Calculations on MgMnN<sub>2</sub> (space group R-3m) with DFT (r2SCAN) yield an elastic modulus c<sub>11</sub> of 469 GPa, an elastic modulus c<sub>12</sub> of 99.1 GPa, an elastic modulus c<sub>13</sub> of 95.4 GPa, an elastic modulus c<sub>33</sub> of 447 GPa, an elastic modulus c<sub>44</sub> of 159 GPa and an elastic modulus c<sub>14</sub> of 5.8 GPa.

Calculations on Mg<sub>2</sub>Rh<sub>4</sub>AlGe (space group P4/mmm) with DFT (r2SCAN) yield an elastic modulus c<sub>11</sub> of 310 GPa, an elastic modulus c<sub>12</sub> of 114 GPa, an elastic modulus c<sub>13</sub> of 113 GPa, an elastic modulus c<sub>33</sub> of 311 GPa, an elastic modulus c<sub>44</sub> of 96.2 GPa and an elastic modulus c<sub>66</sub> of 99.9 GPa.

Calculations on IrAgIn<sub>4</sub> (space group I4/mcm) with DFT (r2SCAN) yield an elastic modulus c<sub>11</sub> of 112 GPa, an elastic modulus c<sub>12</sub> of 78.4 GPa, an elastic modulus c<sub>13</sub> of 68.4 GPa, an elastic modulus c<sub>33</sub> of 132 GPa, an elastic modulus c<sub>44</sub> of 18.7 GPa and an elastic modulus c<sub>66</sub> of 27.1 GPa.

With DFT (r2SCAN), we obtain for Ba<sub>5</sub>Ge<sub>2</sub>N<sub>6</sub> (space group C2/c) an elastic modulus c<sub>44</sub> of 29.8 GPa, an elastic modulus c<sub>55</sub> of 31.8 GPa, an elastic modulus c<sub>66</sub> of 25.0 GPa, an elastic modulus c<sub>15</sub> of -0.7 GPa, an elastic modulus c<sub>25</sub> of -8.9 GPa and an elastic modulus c<sub>35</sub> of -13.4 GPa.

With DFT (r2SCAN), we obtain for Na2Pd3O4 (space group Immm) an elastic modulus c<sub>11</sub> of 264 GPa, an elastic modulus c<sub>12</sub> of 115 GPa, an elastic modulus c<sub>13</sub> of 52.0 GPa, an elastic modulus c<sub>22</sub> of 270 GPa, an elastic modulus c<sub>23</sub> of 45.5 GPa and an elastic modulus c<sub>33</sub> of 124 GPa.

Calculations on CuScTe<sub>2</sub> (space group P2/m) with r2SCAN+rVV10 yield an elastic modulus c<sub>11</sub> of 85.9 GPa, an elastic modulus c<sub>12</sub> of 32.5 GPa, an elastic modulus c<sub>13</sub> of 30.4 GPa, an elastic modulus c<sub>22</sub> of 100 GPa, an elastic modulus c<sub>23</sub> of 36.3 GPa and an elastic modulus c<sub>33</sub> of 93.5 GPa.

With r2SCAN+rVV10, we obtain for CuInZrTe<sub>2</sub>Se (space group Cmcm) an elastic modulus c<sub>44</sub> of 21.9 GPa, an elastic modulus c<sub>55</sub> of 24.9 GPa and an elastic modulus c<sub>66</sub> of 33.4 GPa.

Calculations on MgTi<sub>2</sub>Pt<sub>4</sub>Zn (space group R-3m) with DFT (r2SCAN) (remark: elastically unstable) yield an elastic modulus c<sub>11</sub> of 254 GPa, an elastic modulus c<sub>12</sub> of 176 GPa, an elastic modulus c<sub>13</sub> of 130 GPa, an elastic modulus c<sub>33</sub> of 286 GPa, an elastic modulus c<sub>44</sub> of 10.5 GPa and an elastic modulus c<sub>14</sub> of -24.2 GPa.